Compound  Symmetry  Theory  Cohesion energy [eV atom⁻¹]  ρ_calc [g/cm³]  Formation energy with SOC [eV atom⁻¹]
Li2SeI6  #148  r2SCAN+rVV10  2.22  4.79  -0.590